Calculated properties

InMoO₄ in No. 65, temp. 600 K by r2SCAN+U -> frequency below which phonons contribute 50% of κL in 100 nm grains 128 cm^-1, frequency below which phonons contribute 90% of κL in 100 nm grains 297 cm^-1
Cs₂Ni₃S₄ in No. 69, temp. 300 K by r²SCAN -> frequency below which phonons contribute 50% of κL in 100 nm grains 101 cm^-1, frequency below which phonons contribute 90% of κL in 100 nm grains 182 cm^-1